DFT results

ScAl3C3(0001) [P63/mmc]/KLaO2(0001) [R-3m] heterojunction by r²SCAN+rVV10 with HSE06 band edges → valence band discontinuity ΔE_v (positive if higher in ScAl3C3) 4.99 eV, conduction band discontinuity ΔE_c (positive if higher in ScAl3C3) 0.59 eV
P-4m2 Si3Ge(210) [diamond structure (310)] on Pnma LaInO3(100) by r²SCAN+rVV10 with HSE06 band edges → valence band discontinuity ΔE_v (positive if higher in Si3Ge) 2.64 eV, conduction band discontinuity ΔE_c (positive if higher in Si3Ge) -0.888 eV
Ag2O(100) [Pn-3m]/BaSe(100) [Fm-3m] heterojunction by r²SCAN+rVV10 with HSE06 band edges → valence band discontinuity ΔE_v (positive if higher in Ag2O) -0.16 eV, conduction band discontinuity ΔE_c (positive if higher in Ag2O) -1.80 eV
HgCdTe2(001) [P-4m2] [zincblende (100)]/GeTe(100) [Fm-3m] heterojunction by r²SCAN+rVV10 with HSE06 band edges → valence band discontinuity ΔE_v (positive if higher in HgCdTe2) -0.72 eV, conduction band discontinuity ΔE_c (positive if higher in HgCdTe2) -0.57 eV
ZrO2(100) [Pca21]/BaSe(100) [Fm-3m] heterojunction by r²SCAN+rVV10 with HSE06 band edges → valence band discontinuity ΔE_v (positive if higher in ZrO2) -2.41 eV, conduction band discontinuity ΔE_c (positive if higher in ZrO2) 0.425 eV
SrGd2O4(001) [Pnma]/Sr3GeO(100) [Pnma] heterojunction by r²SCAN+rVV10 with HSE06 band edges (remark: 4f levels left out) → valence band discontinuity ΔE_v (positive if higher in SrGd2O4) -4.37 eV, conduction band discontinuity ΔE_c (positive if higher in SrGd2O4) 0.0627 eV
AlInAs2(112) [P-4m2] [zincblende (110)]/Y3Al5O12(110) [Ia-3d] heterojunction by r²SCAN+rVV10 with HSE06 band edges → valence band discontinuity ΔE_v (positive if higher in AlInAs2) 3.41 eV, conduction band discontinuity ΔE_c (positive if higher in AlInAs2) -1.44 eV
CaGe2O5(10-1) [P-1]/GeSb2Te4(0001) [R-3m] heterojunction by r²SCAN+rVV10 with HSE06 band edges → valence band discontinuity ΔE_v (positive if higher in CaGe2O5) -2.97 eV, conduction band discontinuity ΔE_c (positive if higher in CaGe2O5) 1.47 eV
Zn2SnO4(101) [Imma] [spinel (111)]/CaSnO3(01-12) [R-3] heterojunction by r²SCAN+rVV10 with HSE06 band edges → valence band discontinuity ΔE_v (positive if higher in Zn2SnO4) 0.68 eV, conduction band discontinuity ΔE_c (positive if higher in Zn2SnO4) -1.30 eV
GdScO3(001) [Pnma]/SnO2(100) [P42/mnm] heterojunction by r²SCAN+rVV10 with HSE06 band edges (remark: 4f levels left out) → valence band discontinuity ΔE_v (positive if higher in GdScO3) -0.14 eV, conduction band discontinuity ΔE_c (positive if higher in GdScO3) 3.28 eV
RbLuO2(10-14) [R-3m]/ZrS3(001) [P21/m] heterojunction by r²SCAN+rVV10 with HSE06 band edges → valence band discontinuity ΔE_v (positive if higher in RbLuO2) 0.969 eV, conduction band discontinuity ΔE_c (positive if higher in RbLuO2) 4.17 eV
I-42d CuAlSe2(110) on P-4m2 AlInP2(100) [zincblende (110)] by r²SCAN+rVV10 (remark: not checked against measurements) → valence band discontinuity ΔE_v (positive if higher in CuAlSe2) 0.29 eV, conduction band discontinuity ΔE_c (positive if higher in CuAlSe2) 0.01 eV
ZnF2(100) [P42/mnm]/TeO3(10-11) [R-3c] heterojunction by r²SCAN+rVV10 with HSE06 band edges → valence band discontinuity ΔE_v (positive if higher in ZnF2) -1.40 eV, conduction band discontinuity ΔE_c (positive if higher in ZnF2) 1.61 eV
F-43m ZnTe(100) on P-4m2 InGaAs2(001) [zincblende (100)], fit 4 by HSE06 (remark: not checked against measurements) → valence band discontinuity ΔE_v (positive if higher in ZnTe) 0.11 eV, conduction band discontinuity ΔE_c (positive if higher in ZnTe) 1.56 eV
AgCl(100) [Fm-3m]/BaO(100) [Fm-3m] heterojunction by r²SCAN+rVV10 with HSE06 band edges → valence band discontinuity ΔE_v (positive if higher in AgCl) 0.873 eV, conduction band discontinuity ΔE_c (positive if higher in AgCl) 0.00493 eV
AgLaOS(001) [P4/nmm]/ZnGa2Te4(100) [I-4] heterojunction by r²SCAN+rVV10 with HSE06 band edges → valence band discontinuity ΔE_v (positive if higher in AgLaOS) -0.306 eV, conduction band discontinuity ΔE_c (positive if higher in AgLaOS) 0.548 eV
I-42d CuInTe2(110) on I-42d AgGaTe2(110) by r²SCAN+rVV10 (remark: not checked against measurements) → valence band discontinuity ΔE_v (positive if higher in CuInTe2) 0.27 eV, conduction band discontinuity ΔE_c (positive if higher in CuInTe2) -0.05 eV
Si3Ge(112) [P-4m2] [diamond structure (110)]/GaAs(110) [F-43m] heterojunction by r²SCAN+rVV10 (remark: not checked against measurements) → valence band discontinuity ΔE_v (positive if higher in Si3Ge) 0.04 eV, conduction band discontinuity ΔE_c (positive if higher in Si3Ge) -0.43 eV
TiO2(101) [P42/mnm]/Te2O5(001) [P21] heterojunction by r²SCAN+rVV10 with HSE06 band edges → valence band discontinuity ΔE_v (positive if higher in TiO2) 0.301 eV, conduction band discontinuity ΔE_c (positive if higher in TiO2) 0.341 eV
Cs2SnCl6(110) [Fm-3m]/Bi2Sn2O7(110) [Fd-3m] heterojunction by r²SCAN+rVV10 with HSE06 band edges → valence band discontinuity ΔE_v (positive if higher in Cs2SnCl6) -1.25 eV, conduction band discontinuity ΔE_c (positive if higher in Cs2SnCl6) -0.843 eV
Sm2O2Te(101) [I4/mmm]/MoTe2(0001) [P63/mmc] heterojunction by r²SCAN+rVV10 with HSE06 band edges (remark: 4f levels left out) → valence band discontinuity ΔE_v (positive if higher in Sm2O2Te) 0.711 eV, conduction band discontinuity ΔE_c (positive if higher in Sm2O2Te) 1.53 eV
CdS(10-10) [P63mc]/Ag2ZnSnS4(103) [I-42m] heterojunction by r²SCAN+rVV10 with HSE06 band edges → valence band discontinuity ΔE_v (positive if higher in CdS) -0.720 eV, conduction band discontinuity ΔE_c (positive if higher in CdS) 0.146 eV
CdSe(110) [F-43m]/Sr2SnS4(100) [Ama2] heterojunction by r²SCAN+rVV10 with HSE06 band edges → valence band discontinuity ΔE_v (positive if higher in CdSe) 0.88 eV, conduction band discontinuity ΔE_c (positive if higher in CdSe) -1.32 eV
Na3Sb(0001) [P63/mmc]/InSe(0001) [R3m] heterojunction by r²SCAN+rVV10 with HSE06 band edges → valence band discontinuity ΔE_v (positive if higher in Na3Sb) 1.49 eV, conduction band discontinuity ΔE_c (positive if higher in Na3Sb) 1.25 eV